Simulation summary

C4H4O2 (P21) / r2SCAN+rVV10 / splitting of the top two valence bands 0.30 eV
BaAg₂SiSe₄ (I-42m) / r2SCAN+rVV10 / splitting of the top two valence bands 1.35 eV
Sr₂TaO₃N (Cmcm) / DFT (r2SCAN) / splitting of the top two valence bands 0.96 eV
Y₃Ag₃SnS₈ (R-3m) / DFT (r2SCAN) / splitting of the top two valence bands 0.16 eV
KRhF₄ (P2₁/c) / DFT (r2SCAN) / splitting of the top two valence bands 0.00 eV
KTm₂Cu₃Se₅ (Cmcm) / DFT (r2SCAN) / splitting of the top two valence bands 0.07 eV
Cs₂SeCl₄ (I4/mmm) / r2SCAN+rVV10 / splitting of the top two valence bands 1.08 eV
TlBa₃IrO₆ (R-3c) / DFT (r2SCAN) / splitting of the top two valence bands 0.00 eV
K₃SnIrCl₈ (Pmn2₁) / r2SCAN+rVV10 / splitting of the top two valence bands 0.00 eV
cascandite (CaScSi₃O₈(OH)) / DFT (r2SCAN) / splitting of the top two valence bands 0.02 eV
Pa₆UN₁₂ (R-3) / DFT (r2SCAN) / splitting of the top two valence bands 0.00 eV
Sc2S3 (Fddd) / DFT (r2SCAN) / splitting of the top two valence bands 0.00 eV
C15H11AsOS2 (Cc) / r2SCAN+rVV10 / splitting of the top two valence bands 0.00 eV
BaSrBiSbO₆ (R3) / DFT (r2SCAN) / splitting of the top two valence bands 1.07 eV
C₈H₁₀N₄OS₂ (P2₁) / r2SCAN+rVV10 / splitting of the top two valence bands 0.00 eV
PrBO3 (Pnma) / DFT (r2SCAN) / splitting of the top two valence bands 0.00 eV